Computed values

Formula & Symmetry & Theory & Calculated onset energy in excess of the band gap Eg [eV] & Direct absorption onset at α = 10 μm⁻¹ [eV] & Direct contribution to the absorption coefficient at 589 nm [per μm] & Limiting efficiency of a 0.5-micrometre-thick solar cell based on the direct absorption spectrum [%] \\
\hline
Ni₂CuSbO₆ & R3, no. 146 & r2SCAN+U shifted to the HSE06 gap & 0.03 & 1.66 & 61 & 29.5 \\